r2SCAN+U gives K3UF7 (#88) a magnetisation of 0.12 T.
RPA+ on HSE06's orbitals predicts that boron hopping between interstitial positions in yttrium(III) fluoride (orthorhombic, 1- charge state, unpaired electrons: 2) (remark: In HSE06 the form with 0 unpaired electrons is 0.13 eV lower, and its own barrier is 1.29 eV; this method missed its lab check) has a migration barrier (within the (1 0 0) plane) of 1.06 eV.
r2SCAN with HSE06 band edges predicts that an aluminum-on-titanium substitution in Sr4Zr3TiO12 (#2) (remark: further charges may be stable) has an emission width at 300 K (electron capture at charge 0) of 0.70 eV.
r2SCAN+U gives AgCuInF6 (#15) a calculated band gap of 1.45 eV.
HSE12 predicts that TiW3CN3 (P-6m2) has a calculated band gap of 0.00 eV.
HSE06 + spin-orbit coupling predicts that conduction electrons in AuNb(PO4)2 (#12) has a Seebeck coefficient at 900 K (doping 1e+18 per cm³) of -754 μV/K, a Seebeck coefficient at 900 K (doping 1e+19 per cm³) of -555 μV/K, a Seebeck coefficient at 900 K (doping 1e+20 per cm³) of -360 μV/K and a Seebeck coefficient at 900 K (doping 1e+21 per cm³) of -187 μV/K.
SevenNet-l3i5 (machine-learned potential) gives Mg2ZnCdHf2O8 (Imm2) a shear modulus (Hill average) of 52.64 GPa, a Young's modulus (Hill average) of 138.9 GPa, a Poisson's ratio (Hill average) of 0.320, a longitudinal speed of sound in a polycrystal of 5.446 km/s, a transverse speed of sound in a polycrystal of 2.804 km/s and an elastic Debye temperature of 401.7 K.
r2SCAN gives Rb2U3RuO12 (#166) an energy above hull of 58 meV/atom, a cohesive energy of 5.97 eV/atom, a density of 6.10 g/cm³ and a formation energy with spin-orbit coupling of -2.778 eV/atom.